Computed values

1. Cu2MoO4 in I41/amd: r2SCAN+U unit cell volume 411.6 Å³, number of atoms in the cell 28
2. hexagonal diyttrium dioxide sulfide in P-3m1: MACE-MPA-0 (machine-learned potential) unit cell volume 83.56 Å³, number of atoms in the cell 5
3. CsRbAs2H2 in Cm: r2SCAN+D4 unit cell volume (12 atoms) 328.3 Å³
4. Ga4AlAs4Sb in Cm: GGA-PBEsol unit cell volume 476.2 Å³, number of atoms in the cell 20
5. C2H6N10S2 in P-1: HSE06+D3 unit cell volume (Z = 1) 213.9 Å³
6. Pb2SeTe in P4/nmm: HISS unit cell volume 254.2 Å³, number of formula units Z 2
7. Ge (germanium) in P63/mmc: GGA-PBEsol unit cell volume (4 atoms) 74.55 Å³
8. Sr5O4 in R-3m: r2SCAN+rVV10 unit cell volume (hexagonal axes, 27 atoms) 540.8 Å³
9. cubic Laves phase LaRh2: r2SCAN0 unit cell volume (24 atoms) 438.7 Å³, volume per atom 18.28 Å³
10. Ti3ZnO in Pm-3m: r2SCAN meta-GGA unit cell volume 68.35 Å³, number of atoms in the cell 5
11. SnGeS3 in P21/c: rev-vdW-DF2 unit cell volume 489.8 Å³, number of formula units Z 4
12. PtRu3 in R-3m: GGA-PBEsol unit cell volume (hexagonal axes, 12 atoms) 165.2 Å³
13. FeCoPt in Cmcm: GGA-PBEsol unit cell volume (12 atoms) 149.5 Å³
14. AuBiO2 in P4mm: SevenNet-l3i5 (machine-learned potential) (remark: doubtful: it relaxed to a cell whose proportions differ from the given one's by over 8%) unit cell volume 67.72 Å³, number of formula units Z 1
15. Pb3SnHf2O9 in P4/mmm: GGA-PBEsol unit cell volume (Z = 1) 207.4 Å³
16. CdCl2 (cadmium dichloride) in R-3m: r2SCAN+D3(BJ) unit cell volume (hexagonal axes, 9 atoms) 222.1 Å³
17. Ba2CaSeO6 in Fm-3m: r2SCAN meta-GGA unit cell volume (Z = 4) 551.6 Å³
18. Li2Co2(PO4)(P2O7) in P1: r2SCAN meta-GGA unit cell volume 220.9 Å³, number of atoms in the cell 18
19. SrPb4Te2Se3 in Cm: GGA-PBEsol unit cell volume 618.7 Å³, number of atoms in the cell 20, volume per atom 30.94 Å³
20. ZnCoGe2O6 in C2/c: r2SCAN+U unit cell volume 446.8 Å³, number of atoms in the cell 40
21. C14H13N3O6 in P21: r2SCAN+rVV10 unit cell volume (Z = 2) 691.9 Å³
22. ZnHfO3 in R3c: SG4 unit cell volume (hexagonal axes) 342.6 Å³, number of atoms in the cell 30
23. CuPt in P-6m2: PET-OMat-S (machine-learned potential) unit cell volume 27.91 Å³, number of formula units Z 1, volume per atom 13.95 Å³
24. KNa2Au3SbP in R3m: HSE06 hybrid DFT unit cell volume (hexagonal axes, Z = 3) 610.6 Å³